DFT results

Within DFT (r2SCAN), PdCu6Ag in P4/mmm is found to have a bulk modulus of 155 GPa.
K4Ni3O6 in P1 was studied in r2SCAN+U, where its bulk modulus equals 42 GPa.
Within DFT (r2SCAN), Na2Mg5InSn2 in P63/mmc is found to have a bulk modulus of 31 GPa.
Pd5GeSb in P4/mmm was studied in DFT (r2SCAN), where its bulk modulus equals 161 GPa.
Within DFT (r2SCAN), HfZrGa2 in I41md is found to have a bulk modulus of 128 GPa.
Within DFT (r2SCAN), SrCu2O2 in I41/amd is found to have a bulk modulus of 83 GPa.
Within DFT (r2SCAN), YWO4Br in P-1 is found to have a bulk modulus of 54 GPa.
VMnCoPt in Pmmm was studied in DFT (r2SCAN), where its bulk modulus equals 163 GPa.